DFT results

We ran r2SCAN with spin–orbit coupling on CsCl-type MnHg [Pm-3m] and found that its local orbital moment on Mn for spin quantisation along the a axis is -0.024 Bohr magnetons. We ran DFT-LDA on MgCuZn4O6 (magnesium copper zinc oxide) [P3] (remark: doubtful: it includes the strain energy of another functional's geometry) and found that its formation energy is -1.73 eV/atom. When CuF6Te [P-1] is calculated with r²SCAN, the K0 is 16 GPa. When Cl2I4K2Ti [C2/m] is calculated with r²SCAN (remark: doubtful), the CBM effective mass is 1.59 m_0. We ran r²SCAN on K3Ta(O2)4 [I-42m] and found that its 11 component of the elastic stiffness tensor in Voigt notation is 90.3 GPa, its 12 component of the elastic stiffness tensor in Voigt notation is 28.7 GPa, its 13 component of the elastic stiffness tensor in Voigt notation is 16.9 GPa, its 33 component of the elastic stiffness tensor in Voigt notation is 54.1 GPa, its 44 component of the elastic stiffness tensor in Voigt notation is 12.7 GPa and its 66 component of the elastic stiffness tensor in Voigt notation is 17.1 GPa. When MnPtSe4 (manganese platinum selenide) [C2/m] (at 300 K) is calculated with r2SCAN+rVV10, the lattice thermal conductivity κL is 14 W/(m K), the κ_lat without phonon-isotope scattering is 14 W/(m K), the κL at 100 nm grain size is 8.4 W/(m K), the phonon thermal diffusivity Dph is 7.4 mm²/s, the constant-volume heat capacity is 1.84 MJ/(m³ K) and the specific-heat-weighted anharmonic phonon linewidth in percent of frequency is 0.54. When the Ti-Pd-Cu compound Ti4PdCu [P4/mmm] is calculated with r²SCAN, the Cu quadrupolar coupling magnitude is 25.3 MHz and the highest-frequency Cu NQR line is 12.7 MHz. When Zn3Se2S [Cmc21] is calculated with PET-MAD-S 1.6 (machine-learned potential), the formation energy is -0.91 eV/atom.